DFT results

Calculations on iron-57 Mössbauer spectra of Fe5AlSi4 [P4/mmm] with DFT (r2SCAN) yield a mean IS (rel. to alpha-iron) of 0.19 mm/s.